First-principles data

Na6O(CO3)2 in R-3 by r2SCAN, harmonic, at constant volume -> lattice specific heat at 298 K in the harmonic approximation (r2SCAN) 273 J/(mol K)